Computed values

- intermetallic ZrPd9In2 (P4/mmm): r2SCAN interband ε2 (0.5 eV) 54, interband ε2 (0.75 eV) 45, interband ε2 (1 eV) 28, interband ε2 (1.25 eV) 24, interband ε2 (1.5 eV) 29, interband ε2 (2 eV) 36
- YMgZr2Ir4 (R-3m): r2SCAN interband ε2 (0.5 eV) 76, interband ε2 (0.75 eV) 44, interband ε2 (1 eV) 36, interband ε2 (1.25 eV) 24, interband ε2 (1.5 eV) 20, interband ε2 (2 eV) 13
- Y3RhPt2ZnIn2 (Amm2): r2SCAN interband ε2 (0.5 eV) 83, interband ε2 (0.75 eV) 49, interband ε2 (1 eV) 31, interband ε2 (1.25 eV) 22, interband ε2 (1.5 eV) 16, interband ε2 (2 eV) 12
- intermetallic Mg8Ir2Sn (Immm): r2SCAN interband ε2 (3 eV) 12, interband ε2 (5 eV) 5.8
- VMo2B4 (vanadium molybdenum boride) (Immm): r2SCAN interband ε2 (0.5 eV) 131, interband ε2 (0.75 eV) 66, interband ε2 (1 eV) 46, interband ε2 (1.25 eV) 38, interband ε2 (1.5 eV) 30, interband ε2 (2 eV) 17
- rock-salt tantalum nitride: r2SCAN interband ε2 (0.5 eV) 66, interband ε2 (0.75 eV) 18, interband ε2 (1 eV) 9.0, interband ε2 (1.25 eV) 6.2, interband ε2 (1.5 eV) 5.2, interband ε2 (2 eV) 4.5
- Th2IrAs2 (P63/mmc): r2SCAN interband ε2 (0.5 eV) 8.2, interband ε2 (0.75 eV) 20, interband ε2 (1 eV) 31, interband ε2 (1.25 eV) 15, interband ε2 (1.5 eV) 9.8, interband ε2 (2 eV) 15
- intermetallic Ca2Pd2AgIn5 (P4/mbm): r2SCAN interband ε2 (3 eV) 6.8, interband ε2 (5 eV) 5.2
- Ca2Co2Ir3B4 (calcium cobalt iridium boride) (Fmmm): r2SCAN interband ε2 (0.5 eV) 31, interband ε2 (0.75 eV) 27, interband ε2 (1 eV) 31, interband ε2 (1.25 eV) 31, interband ε2 (1.5 eV) 23, interband ε2 (2 eV) 16
- Y6PSe5 (C2/m): r2SCAN interband ε2 (3 eV) 1.9, interband ε2 (5 eV) 7.5
- Ti2RhIr (Cmcm): r2SCAN interband ε2 (0.5 eV) 39, interband ε2 (0.75 eV) 44, interband ε2 (1 eV) 38, interband ε2 (1.25 eV) 34, interband ε2 (1.5 eV) 36, interband ε2 (2 eV) 24
- Ag3In2Sn2 (C2/m): r2SCAN interband ε2 (0.5 eV) 90, interband ε2 (0.75 eV) 81, interband ε2 (1 eV) 65, interband ε2 (1.25 eV) 42, interband ε2 (1.5 eV) 34, interband ε2 (2 eV) 20
- intermetallic NiPd2Pt (P4/mmm): r2SCAN interband ε2 (0.5 eV) 130, interband ε2 (0.75 eV) 65, interband ε2 (1 eV) 46, interband ε2 (1.25 eV) 35, interband ε2 (1.5 eV) 29, interband ε2 (2 eV) 17
- intermetallic HfNiPd (Amm2): r2SCAN interband ε2 (0.5 eV) 44, interband ε2 (0.75 eV) 29, interband ε2 (1 eV) 22, interband ε2 (1.25 eV) 20, interband ε2 (1.5 eV) 23, interband ε2 (2 eV) 19
- intermetallic ScRh5Zn4 (P4/mmm): r2SCAN interband ε2 (0.5 eV) 42, interband ε2 (0.75 eV) 35, interband ε2 (1 eV) 25, interband ε2 (1.25 eV) 17, interband ε2 (1.5 eV) 14, interband ε2 (2 eV) 14
- intermetallic Ca4Au9Al13 (P-6m2): r2SCAN interband ε2 (3 eV) 13, interband ε2 (5 eV) 5.0
- YAgZn17 (R3m): r2SCAN interband ε2 (3 eV) 15, interband ε2 (5 eV) 4.0
- Ba2SbSe3 (Immm): r2SCAN+rVV10 interband ε2 (0.5 eV) 0.77, interband ε2 (0.75 eV) 4.8, interband ε2 (1 eV) 20, interband ε2 (1.25 eV) 8.6, interband ε2 (1.5 eV) 4.5, interband ε2 (2 eV) 2.4
- intermetallic NaZn5 (P6/mmm): r2SCAN interband ε2 (3 eV) 13, interband ε2 (5 eV) 2.5
- Ti2CuSb3 (P-4m2): r2SCAN interband ε2 (0.5 eV) 34, interband ε2 (0.75 eV) 30, interband ε2 (1 eV) 25, interband ε2 (1.25 eV) 22, interband ε2 (1.5 eV) 20, interband ε2 (2 eV) 18
- Mg3Ag12In (P4/mmm): r2SCAN interband ε2 (3 eV) 6.0, interband ε2 (5 eV) 3.2
- DyNiSi2 (dysprosium nickel silicide) (Cmcm): r2SCAN interband ε2 (3 eV) 14, interband ε2 (5 eV) 9.4
- intermetallic Mg3In4Ga (C2/m): r2SCAN interband ε2 (3 eV) 6.3, interband ε2 (5 eV) 1.4
- intermetallic BaSrIn2Sn2 (P63/mmc): r2SCAN interband ε2 (0.5 eV) 5.2, interband ε2 (0.75 eV) 23, interband ε2 (1 eV) 18, interband ε2 (1.25 eV) 19, interband ε2 (1.5 eV) 19, interband ε2 (2 eV) 22